First-principles data

compound, symmetry, method, result
BrClHY, "P-6m2, hexagonal", r²SCAN+rVV10, calculated min. direct gap 4.27 eV
MgZnSe2, P-4m2, HSE06, calculated min. direct gap 2.90 eV; calculated band gap with SOC 2.77 eV
F8Sr2Th, "I4/mmm, tetragonal", HSE06, calculated min. direct gap 9.07 eV; calculated band gap with SOC 9.04 eV; calculated minimum direct band gap with spin-orbit coupling 9.06 eV
CoPaPb, "F-43m, cubic", HSE06, calculated min. direct gap 1.33 eV
NaHP2O6, C2/c, HSE06, calculated min. direct gap 7.37 eV; calculated band gap with SOC 7.35 eV
Cl4CsHgTl, "P2_1/m, monoclinic", HSE06, calculated min. direct gap 3.97 eV; calculated band gap with SOC 3.86 eV; calculated minimum direct band gap with spin-orbit coupling 3.92 eV
InScTe3, "C2/m, monoclinic", r²SCANh, calculated min. direct gap 0.95 eV; calculated band gap with SOC 0.79 eV; density ρ 5.369 g/cm^3; energy relative to competing phases 61 meV/atom
AsCsLi, "C2/m, monoclinic", HSE06, calculated min. direct gap 1.79 eV; calculated band gap with SOC 1.25 eV